Simulation summary

formula; symmetry; case; functional; remark; result
MoZrN(100) slab; P4/nmm; d_slab = 11.2 Å; HSE06; -; density of states within about 0.2 eV of the Fermi level 0.388 states/eV per atom
Sn3BiTe4; R-3m; -; r2SCAN+rVV10; -; "states at the Fermi level per eV per atom of its element (Bi 6s) 0.002; states at the Fermi level per eV per atom of its element (Bi 6p) 1.31; states at the Fermi level per eV per atom of its element (Sn 5s) 0.017; states at the Fermi level per eV per atom of its element (Sn 5p) 0.67; states at the Fermi level per eV per atom of its element (Te 5s) 0.076; states at the Fermi level per eV per atom of its element (Te 5p) 0.11"
In3ScNa4Si8O24; C2; -; r2SCAN; -; "mean Bader charge (Na) 0.89 e; mean Bader charge (Sc) 2.16 e; mean Bader charge (In) 2.06 e; mean Bader charge (Si) 3.33 e; mean Bader charge (O) -1.61 e"
perovskite YGaO3; Pnma; Y on Ga's site; r2SCAN with HSE06 band edges; -; emission width at 300 K (electron capture at charge +1) 0.72 eV
LaCmCl6; P-6; -; r2SCAN+rVV10; -; "hole mass (in the ab plane) 5.5 m_e; hole mass (along c) 2.8 m_e"
calcium dioxide (CaO2); C2/c; H interstitial defect (H_i), in equilibrium with the host's decomposition products; r2SCAN with HSE06 band edges; -; "formation energy with Fermi level at valence band top (charge +1) 0.78 eV; formation energy with Fermi level at valence band top (charge 0) 1.94 eV"
YbYAl6B8O24; R32; -; r2SCAN; -; "energy above hull 0.0 meV/atom; cohesive energy 6.68 eV/atom; density 4.14 g/cm³; formation energy with spin-orbit coupling -3.052 eV/atom"
AlIn3Sb4; I-42m; electron carriers; r2SCAN + SOC; The undoped crystal's own electrons and holes change the coefficient by 10 μV/K or more up to 10¹⁸ per cm³ at 900 K, and the second set's often at heavier doping and lower temperature too. Those values hang on the gap, and on giving electrons and holes the same relaxation time. r2SCAN usually makes a gap too narrow. HSE06 gives these bands a gap of 0.64 eV; "Seebeck coefficient at 300 K (doping 1e+18 per cm³) -107 μV/K; Seebeck coefficient at 300 K (doping 1e+19 per cm³) -56 μV/K; Seebeck coefficient at 300 K (doping 1e+20 per cm³) -68 μV/K"